First-principles data

crystal  symmetry  system  experiment  theory  remark  result
rutile SnO2  P42/mnm  -  band gap 3.54 eV (tetragonal, 300 K)  hybrid DFT (HSE06)  -  calculated Eg 2.82 eV
monoclinic ZrO2  P21/c  O vacancy, site 4e at 0.43 0.17 0.66  -  DD-RSH-CAM  further charges may be stable  zero-phonon line for hole capture in charge state +1 4.34 eV; dFC (hole capture, initial charge state +1) 1.17 eV; mean phonon energy ħω for hole capture at q = +1 54 meV; Huang–Rhys factor (lower bound) for hole capture in the +1 charge state 21.6; classical NMP hole-capture barrier (initial charge state +1) 2.15 eV; luminescence peak if a centre of charge +1 captures a hole radiatively 3.17 eV
tetragonal Y16Si11Te  P-4, tetragonal  single tellurium impurity atom  -  DFT (r2SCAN)  -  solution energy E_sol of the solute -2.38 eV; dopant solution enthalpy ΔH_sol at the solid solubility limit 0.62 eV; ΔV per solute atom 6.1 Å^3
tetragonal scheelite VBiO4  -  native vanadium interstitial, defect formation energy minimized over growth conditions  -  r2SCAN with HSE06 band edges  further charges may be stable  formation energy E_f of the defect with charge +5 for a Fermi level at the top of the valence band -7.58 eV; formation energy E_f of the defect with charge +4 for a Fermi level at the top of the valence band -6.16 eV; formation energy E_f of the defect with charge +3 for a Fermi level at the top of the valence band -4.79 eV; formation energy E_f of the defect with charge +2 for a Fermi level at the top of the valence band -2.67 eV; formation energy E_f of the defect with charge 0 for a Fermi level at the top of the valence band 2.39 eV
aluminum nitride AlN  -  As_N  -  r2SCAN, against HSE06's band edges  -  donor level below the CBM 4.15 eV; deepest defect level measured from the nearest band edge 1.45 eV; defect-related photoluminescence (PL) peak energy 3.52 eV; classical energy barrier to non-radiative capture at the defect 4.92 eV
Mn2NiSb  F-43m  -  -  DFT (r2SCAN)  -  V/N 14.8 Å^3/atom
tetragonal chromium rhodium arsenide CrRh5As  P4/mmm, tetragonal  -  -  DFT (r2SCAN)  -  V/N 14.4 Å^3/atom
orthorhombic thallium iodide TlI3  Pnma, orthorhombic  -  -  r2SCAN+rVV10  -  energy above the convex hull 0.0 meV/atom; cohesive energy Ec 2.06 eV atom⁻¹; density ρ 6.16 g/cm3; SOC-corrected formation energy -0.335 eV atom⁻¹